| formula | space group | functional | remark | result |
|---|---|---|---|---|
| Ba₃La₄O₉ | R3 | ensemble Monte Carlo (on r2SCAN's valleys corrected by HSE06) | - | Monte Carlo electron mobility along the field 43 cm²/Vs; ensemble-averaged electron energy at a field strength of 20 kV/cm 0.044 eV; average electron velocity over the first 50 nm at 20 kV/cm 0.08 10⁷ cm/s; electron drift velocity under an applied field of 20 kV/cm 0.0834 10⁷ cm/s |
| CsZnScTe₃ | Cmcm | ensemble Monte Carlo (on r2SCAN's valleys corrected by HSE06) | with couplings borrowed from higher states | Monte Carlo electron mobility along the field 63 cm²/Vs; ensemble-averaged electron energy at a field strength of 100 kV/cm 0.072 eV; average electron velocity over the first 50 nm at 100 kV/cm 0.56 10⁷ cm/s; electron drift velocity under an applied field of 100 kV/cm 0.58 10⁷ cm/s |